Computed values

Q: What does r2SCAN+rVV10 give for Ge2Te3 in #166?
A: The lowest ω_opt(Γ) (< 0 if imaginary) is 41.32 cm-1.

Task: estimate the GFN1-xTB (tight binding) result for rock-salt VC in Fm-3m (+2.25% shear strain between [110] and [001]).
Answer: lowest ω_opt(Γ) (< 0 if imaginary) 424.3 cm-1

Q: What does r2SCAN+rVV10 give for Pt2S2Te4Zr in #156 (pressurized to 0.5 GPa)?
A: The lowest ω_opt(Γ) (< 0 if imaginary) is 26.62 cm-1.

Q: What does DFT-PBEsol give for ordered GaAs0.8Sb0.2 in #82?
A: The lowest ω_opt(Γ) (< 0 if imaginary) is 78.00 cm-1, the mean κ_lat (T = 300 K) is 20.55 W/m-K, the κL (⊥ c, 300 K) is 20.55 W/m-K, the lattice contribution to the c-axis thermal conductivity at room temperature is 20.53 W/m-K and the orientation-averaged phonon thermal conductivity at room temperature for isotopically pure material is 20.86 W/m-K.

Q: What does MACE-MPA-0 (machine-learned potential) give for AlMnRh2 in #123?
A: The lowest ω_opt(Γ) (< 0 if imaginary) is 129.6 cm-1.

Task: estimate the DFT (r2SCAN) result for CaMgMoO6Sr in #216.
Answer: lowest ω_opt(Γ) (< 0 if imaginary) -181.2 cm-1, ⟨ε∞⟩ 4.498, long-wavelength index of refraction (isotropic average) 2.121 and birefringence Δn (ne − no) 0.000

Task: estimate the MACE-MPA-0 (machine-learned potential) result for CaInNSr2 in #123.
Answer: lowest ω_opt(Γ) (< 0 if imaginary) 55.53 cm-1

Task: estimate the hybrid DFT (HSE06) result for CoMnNiPt in #47.
Answer: lowest ω_opt(Γ) (< 0 if imaginary) 146.9 cm-1